According to r2SCAN meta-GGA, NiCoTi$_{2}$ (Amm2, no. 38) has a net moment of 0.00 μB per atom.
At the r2SCAN meta-GGA level, ZnIr$_{5}$Fe$_{4}$ (P4/mmm, no. 123) shows a sizes of spin moments (with spin-orbit coupling, Fe) of 3.35 μB.
According to r2SCAN+U, strontium manganese chromium oxide (Sr2MnCrO6) (P4/mmm) has a quadrupole coupling size (Mn) of 5.59 MHz, a highest NQR line (Mn) of 1.68 MHz, a field gradient Vzz (Cr) of 0.84 ×10²¹ V/m², a field gradient's asymmetry (Cr) of 0.00, a quadrupole coupling size (Cr) of 3.04 MHz and a highest NQR line (Cr) of 1.52 MHz.
According to r2SCAN meta-GGA, Sb$_{4}$Ta$_{2}$O$_{11}$ (P$\bar{1}$, no. 2) (+3% biaxial strain in the (001) plane) (remark: doubtful: a label or description may not fit the structure that was computed) has a longest distance from Sb to its first shell of neighbours of 2.791 Å.
According to r2SCAN meta-GGA, Ga$_{3}$InCu (P2$_{1}$/m, no. 11) has an interband ε2 (3 eV) of 9.8 and an interband ε2 (5 eV) of 3.1.
At the r2SCAN + spin-orbit coupling level, conduction-band electrons in thallium aluminum molybdate (P$\bar{3}$m1, no. 164) shows a Seebeck coefficient at 300 K (doping 1e+18 per cm³) of -761 μV/K, a Seebeck coefficient at 300 K (doping 1e+19 per cm³) of -563 μV/K, a Seebeck coefficient at 300 K (doping 1e+20 per cm³) of -368 μV/K and a Seebeck coefficient at 300 K (doping 1e+21 per cm³) of -186 μV/K.
According to r2SCAN+rVV10, USr$_{4}$N$_{4}$ (C2/m, no. 12) has a barrier to sliding of 2.19 meV/Å² and a barrier to sliding, at the harder gap if there are two of 2.19 meV/Å².
At the HISS level, ZnCuPdLa (R3m, no. 160) (-2.4% biaxial strain in the (11-20) plane) shows a calculated band gap of 0.00 eV.
At the r2SCAN+rVV10 level, C10H8Au2Br6N2 (C2/c) shows an electrons per atom (filled shells, N 2p) of 3.4, a band centre from the valence band top (filled shells, N 2p) of -5.49 eV, an electrons per atom (filled shells, H 1s) of 0.7, a band centre from the valence band top (filled shells, H 1s) of -5.96 eV, an electrons per atom (filled shells, Au 5d) of 9.1 and a band centre from the valence band top (filled shells, Au 5d) of -3.94 eV.
At the r2SCAN+rVV10 shifted to the HSE06 gap level, C$_{24}$H$_{37}$AuCl$_{4}$O$_{10}$ (P$\bar{1}$, no. 2) shows a calculated onset above band gap of 1.40 eV, an onset of direct absorption at 10 per μm of 4.72 eV, a direct absorption at 589 nm of 0.12 per μm and an efficiency of an ideal solar cell 0.5 μm thick by direct absorption of 6.4 %.
According to r2SCAN meta-GGA, (GeO$_{2}$)$_{0.731}$(Al$_{2}$O$_{3}$)$_{0.198}$(TiO$_{2}$)$_{0.072}$ glass (remark: a learned potential made the glass) has a static dielectric constant of 8.186.
According to r2SCAN meta-GGA, ZrTiSi (I4/mmm) has a lattice constant a of 3.779 Å, a lattice constant c of 14.76 Å, a density of 5.267 g/cm³ and a mean distance to the nearest neighbour of 2.711 Å.
According to HSE06 hybrid DFT, KNaSe5 (Cm) has a calculated least direct gap of 1.55 eV and a calculated band gap with spin-orbit coupling of 1.19 eV.
According to r2SCAN+U+rVV10, hohmannite (Fe$_{2}$O(SO$_{4}$)$_{2}$·8H$_{2}$O) has a calculated least direct gap of 3.07 eV.
According to r2SCAN meta-GGA, Sn$_{2}$Rh$_{4}$LaCa (P$\bar{6}$m2, no. 187) has a reflectance (450 nm) of 51 %, a reflectance (550 nm) of 54 %, a reflectance (633 nm) of 57 % and a reflectance (650 nm) of 58 %.
At the r2SCAN meta-GGA level, IrMnYbGe$_{2}$ (I$\bar{4}$m2, no. 119) shows a net moment of 0.03 μB per atom.
At the BEEF-vdW level, AuKSe$_{2}$ (P4/mbm, no. 127) shows a calculated band gap of 0.87 eV.
At the r2SCAN meta-GGA level, Cu(PF6)F (Imma) shows an energy above hull of 18 meV/atom, a cohesive energy of 3.95 eV/atom and a density of 3.24 g/cm³.
According to r2SCAN with HSE06 band edges, a thallium-on-lead substitution in Pb$_{2}$B$_{2}$O$_{5}$ (P1, no. 1) (site 1a at 0.57 0.95 0.86, in the growth that favours it most) has a formation energy with Fermi level in mid gap of 0.23 eV.
According to DFT (PBEsol), Pt$_{3}$SnGe$_{2}$ (P6/mmm, no. 191) (on the lattice of SnCo3Ge2) has a lowest optical phonon at the zone centre (negative if imaginary) of -101.1 cm⁻¹.
At the r2SCAN meta-GGA level, AgYSr$_{2}$ (P4mm, no. 99) shows a field gradient's asymmetry (Y) of 0.00 and a field gradient's asymmetry (Ag) of 0.00.
At the r2SCAN with HSE06 band edges level, the ZrCr$_{2}$/4H-SiC(0001) metal-semiconductor junction (remark: this method failed its lab check) shows an electron barrier of 1.02 eV and a hole barrier of 2.12 eV.
According to HISS, SnSr$_{2}$S$_{3}$ (C2/c, no. 15) has a calculated smallest direct gap of 2.623 eV.
At the r2SCAN meta-GGA level, ordered Cs$_{0.5}$Na$_{0.5}$O (C2/c, no. 15) shows a mean electron mass of 0.74 electron masses.
According to DD-RSH-CAM, arsenic sulfoiodide (P2$_{1}$/m, no. 11) has a calculated band gap of 2.07 eV.
According to DFT (PBEsol), Hf3MoC4 (I4/mmm) has a density of states within about 0.2 eV of the Fermi level of 0.344 states/eV per atom, a shear modulus (Hill average) of 200.9 GPa, a Young's modulus (Hill average) of 484.2 GPa, an elastic constant C11 of 604.0 GPa, an elastic constant C12 of 113.4 GPa and an elastic constant C13 of 109.7 GPa.
According to HSE06 hybrid DFT, electrons in PbFCl-type PrOCl (P4/nmm) has a Seebeck coefficient at 600 K (doping 1e+18 per cm³) of -497 μV/K, a Seebeck coefficient at 600 K (doping 1e+19 per cm³) of -301 μV/K and a Seebeck coefficient at 600 K (doping 1e+20 per cm³) of -126 μV/K.
At the r2SCAN meta-GGA level, Sm$_{3}$NaSiS$_{7}$ (P6$_{3}$, no. 173) shows a mean electron mass of 0.96 electron masses.
According to r2SCAN meta-GGA, In$_{2}$Ag$_{3}$Ca (C2/m, no. 12) has a mean Bader basin volume (Ca) of 15.0 Å³, a mean Bader basin volume (Ag) of 22.5 Å³ and a mean Bader basin volume (In) of 24.6 Å³.
At the r2SCAN meta-GGA level, TcNbZr (P4/nmm, no. 129) shows an energy of formation of -0.30 eV per atom.
According to r2SCAN meta-GGA, CaS3 (Aea2) (-0.75% biaxial strain in the (001) plane) has a lattice constant a of 6.671 Å, a lattice constant b of 7.731 Å, a lattice constant c of 6.895 Å, a density of 2.545 g/cm³, a mean distance to the nearest neighbour of 2.271 Å and a shortest distance from S to its first shell of neighbours of 2.072 Å.
At the r2SCAN meta-GGA level, Sc$_{3}$C$_{4}$ (Cmcm, no. 63) shows a volume of 12.1 Å³ per atom.